{"compound": "GeSi8C", "space_group": "R3m", "method": "GFN1-xTB (tight binding)", "volume of the conventional unit cell (hexagonal axes, 30 atoms) [Å³]": 598.7, "volume per atom [Å³]": 19.96}
{"compound": "HgIn2S4", "space_group": "P-42c", "method": "r2SCAN", "volume of the conventional unit cell (Z = 2) [Å³]": 364.1}